Simulation summary

compound; symmetry; method; result
ordered Rb0.8K0.2H; R-3m, #166; DFT-HSE06; "volume of the conventional unit cell (hexagonal axes, 30 atoms) 791.1 Å³; volume per atom 26.37 Å³"
ZrLi2K2Se4; C2/m, #12; DFT-PBEsol; "unit cell volume (18 atoms) 426.7 Å³; volume per atom 23.70 Å³"